formula	space group	case	method	remark	result
intermetallic Hf2V3Rh	R-3m	-0.5% (0001) biaxial strain	HSE06 hybrid DFT	-	density of states within about 0.2 eV of the Fermi energy 0.294 states/eV per atom; ΔE vs. the undeformed cell 0.750 meV/atom; half-trace of the in-plane stress tensor (compression negative) -1.411 GPa
Ce3B2N4	Immm	-	r2SCAN meta-GGA	-	plasma energy 1.29 eV; rms electron group velocity at E_F 1.14 ×10⁵ m/s; lowest plasma frequency ω_p 0.76 eV; largest principal value of ω_p 1.73 eV
intermetallic Co2IrPt3	Cmmm	-	r2SCAN meta-GGA	-	plasma energy 4.60 eV; rms electron group velocity at E_F 3.76 ×10⁵ m/s; ρλ 10.2 ×10⁻¹⁶ Ω m²; lowest plasma frequency ω_p 4.12 eV; largest principal value of ω_p 5.13 eV; product of resistivity and electron mean free path along the most favourable axis 8.59 ×10⁻¹⁶ Ω m²
barium gallium oxide BaGa4O7	Pmn21	Si_Ga, 4b position, fractional coordinates 0.12, 0.68, 0.5	HSE06 hybrid DFT	-	(+/0) thermodynamic transition level above the valence band edge 4.55 eV; (+/0) thermodynamic transition level below the conduction band edge 0.03 eV
NbNi2	Immm	-	PET-OMat-S (machine-learned potential)	-	frequency of the lowest Γ-point optical mode (negative values denote imaginary frequencies) 172.7 1/cm
K4Zn6Ga4SnSb12	I-43m	temperature: 300	Boltzmann equation in PET-MAD, on a structure that the potential relaxed and DFT didn't	-	relative coherence contribution to the lattice thermal conductivity at 300 K (BTE, machine-learned potential) 11.42 %; 4-phonon scattering normalised by total scattering for heat-transporting modes at 300 K (phonon Boltzmann equation, MLFF) 8.2 %; thermal-conductivity-weighted median phonon mean free path at 300 K from the BTE with a machine-learning interatomic potential 45.5 nm; lattice contribution to the a-axis thermal conductivity at 300 K (MLFF + BTE) 1.46 W m⁻¹ K⁻¹; κ_ph,b (300 K, MLIP + BTE) 1.46 W m⁻¹ K⁻¹; lattice contribution to the c-axis thermal conductivity at 300 K from Boltzmann transport theory with a machine learning potential (MLP) 1.46 W m⁻¹ K⁻¹
intermetallic HfMnFe4	F-43m	-	r2SCAN meta-GGA	-	small-sphere absorption in water over the 400–700 nm range 14 μm²/μm³; small-sphere absorption in water over the 700–1350 nm range 4.2 μm²/μm³
lithium magnesium manganese bromide Li2MgMnBr6	R3	-	r2SCAN+U	-	E_above_hull 37 meV/atom; mass per unit volume 3.90 g/cm³
lithium calcium phosphate	P31c	(11-21) face	DFT (PBEsol)	perhaps lowered by a distortion	surface energy γ 0.88 J/m2
Hf2B3	Cmcm	interstitial Ni	r2SCAN meta-GGA	with one B atom pushed out of its site, with the framework broken	E_b of one added Ni atom -3.96 eV
barium arsenide Ba5As2	C2/c	-	r2SCAN+rVV10	-	plasma energy 0.92 eV; rms electron group velocity at E_F 1.57 ×10⁵ m/s; ρλ 102 ×10⁻¹⁶ Ω m²; lowest plasma frequency ω_p 0.73 eV; largest principal value of ω_p 1.09 eV; product of resistivity and electron mean free path along the most favourable axis 73.8 ×10⁻¹⁶ Ω m²
molybdenum aluminum carbide Mo2AlC	P63/mmc	constrained to the Ta2AlC lattice	PBEsol+DMFT	-	largest paramagnetic-state d-shell local moment at long times 0.133 μ_B; highest instantaneous on-site magnetic moment of the d electrons 1.758 μ_B; quasiparticle mass renormalisation 1.115